First-principles data

Crystal  Symmetry  Case  Functional  Frequency at 50% cumulative lattice thermal conductivity for 100 nm grains [cm-1]  Frequency at 90% cumulative lattice thermal conductivity for 100 nm grains [cm-1]
orthorhombic SrCuScS$_3$  Cmcm  for T = 300 K  r2SCAN meta-GGA  86  200
orthorhombic SrGa$_2$S$_4$  Fddd  for T = 600 K  r2SCAN meta-GGA  43  96
cubic Zn$_3$MnSe$_4$  P$\bar{4}$3m  for T = 600 K  r2SCAN meta-GGA  54  118
orthorhombic K$_2$SnO$_3$  Pnma  for T = 300 K  r2SCAN meta-GGA  77  474
monoclinic Cu₂HgSnTe₂S₂  C2, #5  300 K  r²SCAN+rVV10  35  87
cubic Si$_3$As$_4$  P$\bar{4}$3m  for T = 300 K  r2SCAN meta-GGA  87  180
Al2GeTe  I-42d  at 600 K  r²SCAN+rVV10  60  108
rhombohedral Zn$_2$Fe$_3$CrO$_8$  R$\bar{3}$m  for T = 300 K  r²SCAN+U  97  237
hexagonal Sr$_3$FeN$_3$  P6$_3$/m  for T = 600 K  r2SCAN meta-GGA  62  133